rhombohedral K4MnBr6 (#167) by r²SCAN+U+rVV10 -> E above hull 0.0 meV/atom, mass density 3.29 g/cm3; vs measured: density = 3.18 g/cm³ (K4CdCl6 type, powder, 298 K, pycnometry and X-ray)
Ca3(BO3)2 (P-1) by r²SCAN -> bulk modulus 91 GPa
perovskite GdScO3(001) covered by cubic NiMnSb(110) by r²SCAN+rVV10 -> shortest distance across the interface 1.90 angstrom, interfacial dipole 0.63 eV
triclinic TlCu2SnBr8 (#2) by r²SCAN+rVV10 -> hole density-of-states effective mass 6.4 m₀, N_v at 300 K 4e+20 cm⁻³, valence-band separation E_v1 − E_v2 within the VBM spin channel 0.10 eV
Cs2TiBr6 (Fm-3m) by r²SCAN+rVV10 -> average volume per atom 33 Å3/atom
monoclinic LaPd9Cu3 (#12) by r²SCAN -> bare conduction-electron plasma energy E_p 3.41 eV, lowest unscreened intraband plasma energy over electric-field directions 3.11 eV, energy of the lowest plasmon mode 8.09 eV, plasmonic FOM (−Re ε/Im ε) at 633 nm 0.11, percentage of solar radiation absorbed by an opaque slab 40 %, fraction of daylight transmitted by a 10-nm-thick film 24 %
monoclinic Ni4PtAl (#12) by r²SCAN+SOC -> spin contribution to the magnetization 0.38 T
trigonal Zr2TiVS8 (#164), at p = 1 GPa by BEEF-vdW -> total magnetic moment per atom 0.1 μB per atom
TaV3Se8 (R-3m) by r²SCAN+rVV10 -> average volume per atom 22 Å3/atom
monoclinic K2PbHgO4 (#10) by r²SCAN -> K 3p orbital occupancy per atom 5.9, K 3p-band center vs. VBM (occupied states) -12.92 eV, Pb 6s orbital occupancy per atom 1.0, Pb 6s-band center vs. VBM (occupied states) -7.30 eV, Pb 6p orbital occupancy per atom 0.9, Pb 6p-band center vs. VBM (occupied states) -3.45 eV
K2TmSbTe4 (P2/m) by r²SCAN+rVV10 (remark: 4f levels left out) -> E above hull 1 meV/atom, mass density 5.27 g/cm3, ΔE_f with SOC -1.105 eV atom⁻¹
orthorhombic HfMnGe (#62) by r²SCAN -> modulus of rigidity (G) 88 GPa, Young's modulus (Y) 216 GPa